1. La₃ThAs₄ (lanthanum thorium arsenide) in Pm3̄m: r²SCAN ΔEf -1.79 eV/atom
2. CsAl₂F₆ (cesium aluminum fluoride) in R3̄m: HSE06 calculated direct band gap 5.10 eV
3. BSe in R3̄m: r2SCAN+D4 ΔEf -0.23 eV/atom
4. MnPd2Bi in Fm-3m: r2SCAN+rVV10 volumetric mass density 11.27 g cm⁻³, decomposition energy ΔEd (compound minus competing phases) 125 meV per atom, cohesive energy Ec 4.02 eV/atom, Fermi-level density of states 0.37 per eV per atom
5. CrSeS in C2/m: r2SCAN+rVV10 volumetric mass density 4.74 g cm⁻³, cohesive energy Ec 3.96 eV/atom
6. TiAl₂ intermetallic in Cmmm: r²SCAN ΔEf -0.47 eV/atom
7. rock-salt SrO: GLLB-SC (remark: doubtful) reciprocal of the direction-averaged inverse hole effective mass 1.230 mₑ
8. YPt₅ intermetallic in P6/mmm: r²SCAN density of states N(E) averaged over approximately EF ± 0.2 eV 0.690 states/eV per atom